We ran PBE on orthorhombic AuAsS (Pnma) and found that its unit cell volume (12 atoms) is 284.6 Å³.

When monoclinic W2MoSi6 (C2/m) is calculated with PBE, the unit cell volume is 245.6 Å³ and the number of atoms in the cell is 18.

When CuPdO2 (P42/mmc) is calculated with r²SCAN, the unit cell volume is 185.9 Å³ and the number of atoms in the cell is 16.

When hexagonal NiAuPd3In (P-6m2) is calculated with PBEsol, the unit cell volume is 91.63 Å³, the number of formula units Z is 1 and the volume per atom is 15.27 Å³.

We ran r²SCAN on Cd2ZnAsI3 (Amm2) and found that its unit cell volume (14 atoms) is 490.6 Å³.

When monoclinic Pd3AgTe (P21/m) is calculated with r²SCAN, the unit cell volume is 171.6 Å³ and the number of formula units Z is 2.

We ran r²SCAN on orthorhombic Dy(SeO3)Cl (Pnma) and found that its unit cell volume is 444.2 Å³, its number of atoms in the cell is 24 and its volume per atom is 18.51 Å³.

When tetragonal W2CoPtNi2 (P4mm) is calculated with PET-OMat-S (machine-learned potential), the unit cell volume (Z = 1) is 79.91 Å³.

When CuIr3 (Cmmm) is calculated with PET-OMat-S (machine-learned potential), the unit cell volume (Z = 2) is 112.4 Å³.

When AgCd2AlO4 (I-42m) is calculated with PBEsol, the unit cell volume is 227.1 Å³ and the number of formula units Z is 2.

We ran r2SCAN+rVV10 on monoclinic CsRb2I6Br (C2/m) and found that its unit cell volume (20 atoms) is 886.0 Å³ and its volume per atom is 44.30 Å³.

When rhombohedral Zr2NbMo3 (R-3m) is calculated with PET-MAD-S 1.6 (machine-learned potential), the unit cell volume (hexagonal axes, 18 atoms) is 339.9 Å³.

We ran r2SCAN+rVV10 on monoclinic HfPt3Te8 (C2/m) (remark: doubtful: it relaxed to a cell whose proportions differ from the given one's by over 8%) and found that its unit cell volume is 670.8 Å³, its number of formula units Z is 2 and its volume per atom is 27.95 Å³.

When B20-type manganese monogermanide is calculated with r²SCAN, the unit cell volume (Z = 4) is 114.9 Å³.

We ran r²SCAN on tetragonal CrAg8 (I4/mmm) and found that its unit cell volume (18 atoms) is 310.0 Å³.

When NiBiTe (P3m1) is calculated with rVV10, the unit cell volume is 74.86 Å³ and the number of formula units Z is 1.

We ran r2SCAN+SOC on Rb3K2AgBi2 (R-3m) and found that its unit cell volume (hexagonal axes) is 993.0 Å³, its number of atoms in the cell is 24 and its volume per atom is 41.37 Å³.

When YNiSb (F-43m) is calculated with revPBE+D3, the unit cell volume is 244.2 Å³ and the number of formula units Z is 4.

We ran SevenNet-0 (machine-learned potential) on LaTaN2O (Ima2) (remark: doubtful) and found that its unit cell volume is 267.9 Å³ and its number of formula units Z is 4.

We ran r2SCANh on monoclinic Ag2ZnSiTe3S (Cm) and found that its unit cell volume is 437.3 Å³ and its number of atoms in the cell is 16.

When cubic Li3LaTi2Nb2O12 (Pn-3) is calculated with HSE06, the unit cell volume is 428.0 Å³ and the number of atoms in the cell is 40.

We ran r2SCAN-L on monoclinic Nb4C3 (C2/m) and found that its unit cell volume is 176.4 Å³ and its number of atoms in the cell is 14.

When tetragonal Ti4TaCo3 (P4/mmm) is calculated with r2SCAN+rVV10, the unit cell volume (8 atoms) is 111.2 Å³.

We ran Stillinger-Weber (force field) on Cd2HgSeTeS (C2) and found that its unit cell volume (Z = 4) is 688.9 Å³.

When monoclinic CoPt3Ge2Si2 (Pm) is calculated with PBE, the unit cell volume (Z = 1) is 121.8 Å³ and the volume per atom is 15.23 Å³.

When orthorhombic tridymite (SiO2) (C2221) is calculated with PBE, the unit cell volume (24 atoms) is 375.4 Å³.

When tetragonal La4PSe3 (I4/mmm) is calculated with r2SCAN+D3(BJ)-ATM, the unit cell volume (16 atoms) is 447.3 Å³.

When B1 sodium hydride is calculated with revPBE, the unit cell volume is 118.7 Å³ and the number of atoms in the cell is 8.

When monoclinic Sc3InGa2Al4Sb10 (C2) is calculated with PET-MAD-S 1.6 (machine-learned potential), the unit cell volume is 1270 Å³, the number of atoms in the cell is 40 and the volume per atom is 31.74 Å³.

When tetragonal NdIrAs (I41md) is calculated with PBEsol, the unit cell volume (Z = 4) is 246.0 Å³.

When h-magnesium monoxide is calculated with PBE, the unit cell volume is 45.52 Å³ and the number of atoms in the cell is 4.

We ran r2SCAN+rVV10 on Nb16Sn5C12 (P63/mmc) and found that its unit cell volume is 905.5 Å³ and its number of formula units Z is 2.